1. Zr2GeSiO8 [I-4]: SevenNet-l3i5+D3(BJ) (machine-learned potential) unit-cell volume (24 atoms) 247.9 Å³
2. CoCuCrS$_4$ [P222]: rVV10 cell volume V (Z = 1) 140.8 Å³, volume per atom 20.12 Å³
3. CaZr$_2$Ni$_2$ [I4/mmm]: GGA-PBEsol unit cell volume 197.1 Å³, number of atoms in the cell 10
4. La$_4$NiGa$_{12}$ [Im$\bar{3}$m]: GGA-PBE unit cell volume 707.5 Å³, number of atoms in the cell 34